compound, space group, functional, result
Na2HgSe2, I4/mmm, r2SCAN with spin–orbit coupling, valence spin splitting 0.00 meV; valence spin splitting coefficient α 0.00 eV Å; conduction spin splitting 0.00 meV; conduction spin splitting coefficient α 0.00 eV Å
Sr2ZrSe4, Pbam, r2SCAN with spin–orbit coupling, valence spin splitting 0.00 meV; valence spin splitting coefficient α 0.00 eV Å; conduction spin splitting 0.00 meV; conduction spin splitting coefficient α 0.00 eV Å
Rb3VTe3Se, R3m, r2SCAN with spin–orbit coupling, valence spin splitting 0.00 meV; valence spin splitting coefficient α 0.08 eV Å; conduction spin splitting 0.00 meV
ordered CaSn0.5Ge0.5Te2, P2/m, r2SCAN with spin–orbit coupling, valence spin splitting 0.00 meV; valence spin splitting coefficient α 0.00 eV Å; conduction spin splitting 0.00 meV; conduction spin splitting coefficient α 0.00 eV Å
C24H36N2O4S2, P-1, r2SCAN with spin–orbit coupling, valence spin splitting 0.00 meV; valence spin splitting coefficient α 0.00 eV Å; conduction spin splitting 0.00 meV; conduction spin splitting coefficient α 0.00 eV Å
Tl2Ga2Sb2O7, P-3m1, r2SCAN with spin–orbit coupling, valence spin splitting 0.00 meV; valence spin splitting coefficient α 0.00 eV Å; conduction spin splitting 0.00 meV; conduction spin splitting coefficient α 0.00 eV Å
TlAg2VS4, I-42m, r2SCAN with spin–orbit coupling, valence spin splitting 0.00 meV; conduction spin splitting 0.00 meV
Rb2LiCl3, Cmcm, r2SCAN with spin–orbit coupling, valence spin splitting 0.00 meV; valence spin splitting coefficient α 0.00 eV Å; conduction spin splitting 0.00 meV; conduction spin splitting coefficient α 0.00 eV Å
Ca3ScTa3N8, R-3m, r2SCAN with spin–orbit coupling, valence spin splitting 0.00 meV; valence spin splitting coefficient α 0.00 eV Å; conduction spin splitting 0.00 meV; conduction spin splitting coefficient α 0.00 eV Å
Na2HgPdF8, P2/m, r2SCAN with spin–orbit coupling, valence spin splitting 0.00 meV; valence spin splitting coefficient α 0.00 eV Å; conduction spin splitting 0.00 meV; conduction spin splitting coefficient α 0.00 eV Å
C17H23Cl2N3O2Zn, P1, r2SCAN with spin–orbit coupling, valence spin splitting 5 meV; conduction spin splitting 0.00 meV
ordered Cs0.5Rb0.5SrAs, P4mm, r2SCAN with spin–orbit coupling, valence spin splitting 0.00 meV; conduction spin splitting 0.00 meV
C5H12CuIN2S, P-1, r2SCAN with spin–orbit coupling, valence spin splitting 0.00 meV; valence spin splitting coefficient α 0.00 eV Å; conduction spin splitting 0.00 meV; conduction spin splitting coefficient α 0.00 eV Å
Hg2PBr, Pmma, r2SCAN with spin–orbit coupling, valence spin splitting 0.00 meV; valence spin splitting coefficient α 0.00 eV Å; conduction spin splitting 0.00 meV; conduction spin splitting coefficient α 0.00 eV Å
La3Al5S12, Ia-3d, r2SCAN with spin–orbit coupling, valence spin splitting 0.00 meV; valence spin splitting coefficient α 0.00 eV Å; conduction spin splitting 0.00 meV; conduction spin splitting coefficient α 0.00 eV Å
Sr3SnBr8, C222, r2SCAN with spin–orbit coupling, valence spin splitting 4 meV; conduction spin splitting 6 meV
Sn(SeO3)2, R3, r2SCAN with spin–orbit coupling, valence spin splitting 3 meV; conduction spin splitting 61 meV
Rb2NaYBr6, P21/c, r2SCAN with spin–orbit coupling, valence spin splitting 0.00 meV; valence spin splitting coefficient α 0.00 eV Å; conduction spin splitting 0.00 meV; conduction spin splitting coefficient α 0.00 eV Å
Bi2Mg4O9, P-3c1, r2SCAN with spin–orbit coupling, valence spin splitting 0.00 meV; valence spin splitting coefficient α 0.00 eV Å; conduction spin splitting 0.00 meV; conduction spin splitting coefficient α 0.00 eV Å
NaCuAl2Se4, I-42m, r2SCAN with spin–orbit coupling, valence spin splitting 0.00 meV; valence spin splitting coefficient α 0.08 eV Å; conduction spin splitting 0.00 meV; conduction spin splitting coefficient α 0.06 eV Å
Tl3AtBr2, Immm, r2SCAN with spin–orbit coupling, valence spin splitting 0.00 meV; valence spin splitting coefficient α 0.00 eV Å; conduction spin splitting 0.00 meV; conduction spin splitting coefficient α 0.00 eV Å
C2H2F3KO4S, P21/c, r2SCAN with spin–orbit coupling, valence spin splitting 0.00 meV; valence spin splitting coefficient α 0.00 eV Å; conduction spin splitting 0.00 meV; conduction spin splitting coefficient α 0.00 eV Å
ordered Mg0.75Cd0.25Te, P-4m2, r2SCAN with spin–orbit coupling, valence spin splitting 0.00 meV; conduction spin splitting 1 meV; conduction spin splitting coefficient α 0.08 eV Å
Ca2ZnP2, P63/mmc, r2SCAN with spin–orbit coupling, valence spin splitting 0.00 meV; valence spin splitting coefficient α 0.00 eV Å; conduction spin splitting 0.00 meV; conduction spin splitting coefficient α 0.00 eV Å